Computed values

Task: estimate the DFT (r2SCAN) result for a film, in (100) orientation, of PtCo2Mo (~7 Å thick).
Answer: magnetic moment per atom 0.76 Bohr magnetons per atom

Q: What does PBEsol+SOC give for RhNbSb (F-43m)?
A: The magnetic moment per atom is 0.00 Bohr magnetons per atom.

Q: What does r2SCAN+rVV10 give for YNi4PSe4 (R3) (remark: the magnetic order is undecided)?
A: The magnetic moment per atom is 0.09 Bohr magnetons per atom.

Q: What does DFT (r2SCAN) give for ZrCa2O4 (C2/m)?
A: The magnetic moment per atom is 0.00 Bohr magnetons per atom.

Q: What does r2SCAN+U give for NiCu2K2F6 (C2/m)?
A: The magnetic moment per atom is 0.00 Bohr magnetons per atom.

Q: What does r2SCANh give for CuPt-ordered In0.5Ga0.5P (R3m)?
A: The magnetic moment per atom is 0.00 Bohr magnetons per atom.

Q: What does DFT (r2SCAN) give for Fe3MoSc2 (R-3m)?
A: The magnetic moment per atom is 0.00 Bohr magnetons per atom.

Q: What does DFT (r2SCAN) give for SnNi3Te5 (P2/m)?
A: The magnetic moment per atom is 0.00 Bohr magnetons per atom.